monoclinic lead selenate (PbSeO₄) (space group P2₁/c) by r2SCAN → gap slope with pressure 0.2 meV/GPa, calculated gap slope with log volume -0.01 eV, calculated least direct gap slope with log volume -0.28 eV, hydrostatic bulk modulus 56.1 GPa
trigonal magnesium orthosilicate (Mg₂SiO₄) (space group P3̄m1) by r2SCAN → gap slope with pressure 58.5 meV/GPa, calculated gap slope with log volume -7.11 eV, calculated least direct gap slope with log volume -7.11 eV, hydrostatic bulk modulus 122 GPa [observed: Mg2SiO4 (forsterite, Pnma): bulk modulus 125 GPa (polycrystal, 298 K, adiabatic, ultrasonic interferometry)]
monoclinic ZnFeSi₂O₆ (space group C2/c) by r2SCAN+U → gap slope with pressure -25.0 meV/GPa, calculated gap slope with log volume 2.10 eV, calculated least direct gap slope with log volume 2.08 eV, log moment slope with log volume 0.01, hydrostatic bulk modulus 84.1 GPa
calcite-type sodium nitrate by r2SCAN → gap slope with pressure 20.7 meV/GPa, calculated gap slope with log volume -0.64 eV, calculated least direct gap slope with log volume -0.72 eV, hydrostatic bulk modulus 30.8 GPa [observed: bulk modulus 25.8 GPa (nitratine, single crystal, diamond-anvil single-crystal XRD)]
monoclinic Dy₂OS₂ (space group P2₁/c) by r2SCAN (remark: 4f levels left out) → gap slope with pressure -17.4 meV/GPa, calculated gap slope with log volume 1.72 eV, calculated least direct gap slope with log volume 2.22 eV, hydrostatic bulk modulus 98.7 GPa
Ba4BiPO (space group I4mm) by r2SCAN+rVV10 → gap slope with pressure -39.8 meV/GPa, calculated gap slope with log volume 1.52 eV, calculated least direct gap slope with log volume 1.52 eV, hydrostatic bulk modulus 38.3 GPa
NiSnTaO6 (space group P42nm) by r2SCAN+U → gap slope with pressure 7.1 meV/GPa, calculated gap slope with log volume -1.37 eV, calculated least direct gap slope with log volume -0.93 eV, log moment slope with log volume 2.32, hydrostatic bulk modulus 192 GPa
trigonal AgPtAuF₆ (space group P3̄1c) by r2SCAN → gap slope with pressure -7.1 meV/GPa, calculated gap slope with log volume 0.20 eV, calculated least direct gap slope with log volume 0.20 eV, hydrostatic bulk modulus 27.8 GPa
hexagonal Sb₂Si₃O₉ (space group P6₃/m) by r2SCAN+rVV10 → gap slope with pressure -37.8 meV/GPa, calculated gap slope with log volume 1.87 eV, calculated least direct gap slope with log volume 1.41 eV, hydrostatic bulk modulus 49.5 GPa
triclinic Ag₃Cu₃P₂S₈ (space group P1) by r2SCAN → gap slope with pressure 51.1 meV/GPa, calculated gap slope with log volume -3.64 eV, calculated least direct gap slope with log volume -4.13 eV, hydrostatic bulk modulus 71.2 GPa
cubic Eu₂OsH₆ (space group Fm3̄m) by r2SCAN → gap slope with pressure -16.0 meV/GPa, calculated gap slope with log volume 0.93 eV, calculated least direct gap slope with log volume 0.84 eV, log moment slope with log volume 0.02, hydrostatic bulk modulus 58.2 GPa
SrTm2S4 (space group Pnma) by r2SCAN (remark: 4f levels left out) → gap slope with pressure -45.6 meV/GPa, calculated gap slope with log volume 3.12 eV, calculated least direct gap slope with log volume 3.12 eV, hydrostatic bulk modulus 68.5 GPa
Cu2ZnTeO6 (space group C2/c) by r2SCAN → gap slope with pressure 11.6 meV/GPa, calculated gap slope with log volume -1.53 eV, calculated least direct gap slope with log volume -1.71 eV, log moment slope with log volume -0.01, hydrostatic bulk modulus 132 GPa
CaSnTeO6 (space group P312) by r2SCAN → gap slope with pressure 39.0 meV/GPa, calculated gap slope with log volume -3.70 eV, calculated least direct gap slope with log volume -4.71 eV, hydrostatic bulk modulus 94.9 GPa
CdZnTeSe (space group Cc) by r2SCAN+rVV10 → gap slope with pressure 64.2 meV/GPa, calculated gap slope with log volume -3.43 eV, calculated least direct gap slope with log volume -3.43 eV, hydrostatic bulk modulus 53.4 GPa
monoclinic Hg₃ZrSe₂Cl₆ (space group P2₁/c) by r2SCAN+rVV10 → gap slope with pressure -52.0 meV/GPa, calculated gap slope with log volume 1.24 eV, hydrostatic bulk modulus 23.8 GPa